First-principles data

antiperovskite Er3InC in Pm-3m
functional: MACE-MPA-0 (machine-learned potential)
remark: not the ground state
volume of the unit cell: 114.0 Å³
number of formula units Z: 1

Ta$_2$MoS$_2$Se$_4$ in P3m1, #156
functional: r²SCAN+rVV10
volume of the unit cell: 193.4 Å³
number of atoms in the cell: 9

NiPt in P$\bar{6}$m2, #187
functional: DFT (PBE)
volume of the unit cell: 27.24 Å³
number of formula units Z: 1
volume per atom: 13.62 Å³

MnFe2S4 in I-4
functional: DFT (r2SCAN)
volume of the unit cell: 298.1 Å³
number of atoms in the cell: 14
volume per atom: 21.29 Å³

La$_4$Mg$_7$Ge$_6$ in C2/m, #12
functional: DFT (r2SCAN)
volume of the unit cell: 810.6 Å³
number of atoms in the cell: 34

W$_8$Mo in I4/mmm, #139
functional: DFT (PBEsol)
volume of the unit cell: 281.7 Å³
number of formula units Z: 2
volume per atom: 15.65 Å³

Cs$_3$CuO$_3$ in Pbca, #61
functional: r²SCAN+U
volume of the unit cell: 1266 Å³
number of formula units Z: 8

Zn$_2$PtO$_4$ in Cmmm, #65
functional: SevenNet-0 (machine-learned potential)
volume of the unit cell (14 atoms): 166.3 Å³